Simulation summary

With PET-OMAD-S (machine-learned potential), we obtain for W4GaC2As [P-6m2] a minimum optical phonon frequency ω_min at the Γ point (imaginary modes negative) of 52.39 cm^-1. With r²SCAN+rVV10, we obtain for SbAs3Se6 [P21/m] a number of electrons in occupied 4p states per Se atom of 4.3 and a Se 4p-band center vs. VBM (occupied states) of -2.84 eV. Calculations on Na3La2ScTe6 [C2/m] with r²SCAN+rVV10 yield an average Bader charge of Na of 0.85 e, an average Bader charge of La of 1.74 e, an average Bader charge of Sc of 1.73 e and an average Bader charge of Te of -1.30 e. With r2SCAN, we obtain for LiMgPd₄Sn₂ intermetallic [#166] a lightness in the CIE L*a*b* color space of 77, a CIELAB a* of 12, a CIELAB b* of 38 and a chroma (C*ab) of 40. Calculations on TiMnB₃ (titanium manganese boride) [#63] with r2SCAN yield a calculated band-gap energy of 0.0 eV. With PET-OMAD-S (machine-learned potential), we obtain for La₂AlSi₂ (lanthanum aluminum silicide) [#71] a minimum optical phonon frequency ω_min at the Γ point (imaginary modes negative) of 86.46 cm^-1. With r²SCAN+rVV10, we obtain for La₄Sr₂Sb₃O₂ [#139] a calculated SOC-corrected band gap of 0.00 eV. With r2SCAN, we obtain for Ca9CdO10 [C2/m] a DOS effective mass md* of the conduction band of 0.50 m0, an effective density of states for electrons at T = 300 K of 9e+18 cm⁻³, an energy of the next conduction band above the lowest one of 0.71 eV, a hole effective mass mh* of 3.6 m0, a m*_DOS,h of 10 m0 and a NV (300 K) of 8.4e+20 cm⁻³.